Simulation summary

AgTi4S8 [F-43m] | r²SCAN | energy above hull 22 meV/atom | cohesive energy 4.84 eV/atom | states at Fermi level 0.48 per eV per atom | unenhanced Sommerfeld coefficient 14.7 mJ/(mol K²) | density 3.55 g/cm³
Ag3SF2 [Immm] | r²SCAN | energy above hull 0.0 meV/atom | cohesive energy 3.07 eV/atom | states at Fermi level 0.30 per eV per atom | unenhanced Sommerfeld coefficient 4.26 mJ/(mol K²) | density 6.85 g/cm³
MnRuZn2 [P4/mmm, tetragonal] | r²SCAN | energy above hull 0.0 meV/atom | cohesive energy 3.29 eV/atom | states at Fermi level 0.27 per eV per atom | unenhanced Sommerfeld coefficient 2.56 mJ/(mol K²) | density 8.71 g/cm³
LaMgPd2Zn [I-4m2] | r²SCAN | energy above hull 41 meV/atom | cohesive energy 3.74 eV/atom | states at Fermi level 0.44 per eV per atom | unenhanced Sommerfeld coefficient 5.25 mJ/(mol K²) | density 7.24 g/cm³
GaB3P2Sb2 [Cmm2] | GGA-PBEsol | lowest optical phonon at the zone centre (negative if imaginary) 95.71 cm⁻¹ | heat capacity at constant pressure at 300 K 154.24 J/(mol K) | entropy at 298.15 K 163.28 J/(mol K)
RbCr(PO4)2 [P-3] | r²SCAN+U | energy above hull 112 meV/atom | states at Fermi level 0.24 per eV per atom | unenhanced Sommerfeld coefficient 6.7 mJ/(mol K²) | density 3.20 g/cm³
Pd5Pt3 [R-3m] | r²SCAN | energy above hull 0.0 meV/atom | cohesive energy 4.73 eV/atom | states at Fermi level 1.69 per eV per atom | unenhanced Sommerfeld coefficient 31.92 mJ/(mol K²) | density 15.41 g/cm³ | formation energy with spin-orbit coupling -0.041 eV/atom
AgCd2AlS4 [I-42m, tetragonal] | r²SCAN | isochoric heat capacity (50 K) 64.0 J/(mol K) | isochoric heat capacity (100 K) 111.2 J/(mol K) | isochoric heat capacity (200 K) 161.6 J/(mol K) | isochoric heat capacity (298 K) 180.0 J/(mol K) | isochoric heat capacity (600 K) 194.4 J/(mol K) | isochoric heat capacity (1000 K) 197.6 J/(mol K)